Simulation summary

Calculations on S vacancy in TlNdS2 in R-3m with DD-RSH-CAM (remark: 4f levels left out) yield a transition level above valence band (+2/+1) of 1.34 eV, a transition level below conduction band (+2/+1) of 1.04 eV, a transition level above valence band (+1/0) of 1.49 eV and a transition level below conduction band (+1/0) of 0.89 eV. With r²SCAN+U, we obtain for NiRhAsO6 in P-31c a spin polarisation at Fermi level of 100 %.